DFT results

With r2SCAN+U, we obtain for lithium manganate(V) (Pmn2₁, no. 31) (calculated at 600 K) a κph ∥ a of 6.7 W/mK, a lattice thermal conductivity κl in the b direction of 5.4 W/mK and a lattice part of the thermal conductivity along c of 8.2 W/mK.
With r2SCAN+rVV10, we obtain for Co1 Cs1 Sc1 Se3 (Cmcm, no. 63) (calculated at 300 K) a lattice heat conductivity of 2.2 W/mK, a κL (isotopically pure) of 2.2 W/mK, a lattice thermal conductivity at a grain size of 100 nm of 1.7 W/mK, a phonon thermal diffusivity Dph of 1.5 mm²/s, an isochoric volumetric heat capacity of 1.47 MJ/(m³ K) and a heat-capacity-weighted anharmonic phonon linewidth as a percentage of frequency of 1.7.
With DFT (r2SCAN), we obtain for S1 Sb3 Zr5 (P6₃/mcm, no. 193) (calculated at 300 K) (remark: metallic, and in good metals electrons carry most of the heat; the lattice part leaves out scattering by electrons, so may be too high) a κph ∥ a of 3.5 W/mK, a lattice thermal conductivity κl in the b direction of 3.5 W/mK and a lattice part of the thermal conductivity along c of 3.9 W/mK.
With r2SCAN+rVV10, we obtain for RbEuI3 (Cmcm) (at 300 K) a κph ∥ a of 0.56 W/mK, a lattice thermal conductivity κl in the b direction of 0.29 W/mK and a lattice part of the thermal conductivity along c of 0.60 W/mK.
With DFT (r2SCAN), we obtain for F2 O1 Se1 Tb2 (P6₃/m, no. 176) (calculated at 600 K) a κph ∥ a of 1.2 W/mK, a lattice thermal conductivity κl in the b direction of 1.2 W/mK and a lattice part of the thermal conductivity along c of 3.1 W/mK.
With r2SCAN+U, we obtain for Mg1 Mn1 O6 Te1 (P312, no. 149) (calculated at 600 K) a κph ∥ a of 7.4 W/mK, a lattice thermal conductivity κl in the b direction of 7.4 W/mK and a lattice part of the thermal conductivity along c of 3.2 W/mK.
Calculations on Sr4HfZr3O12 (P-1) (at 300 K) with DFT (r2SCAN) yield a κph ∥ a of 3.6 W/mK, a lattice thermal conductivity κl in the b direction of 3.7 W/mK and a lattice part of the thermal conductivity along c of 3.8 W/mK.
With r2SCAN+U, we obtain for Ni1 O8 Pd1 V2 (P3̄m1, no. 164) (calculated at 600 K) a κph ∥ a of 5.1 W/mK, a lattice thermal conductivity κl in the b direction of 5.1 W/mK and a lattice part of the thermal conductivity along c of 5.0 W/mK.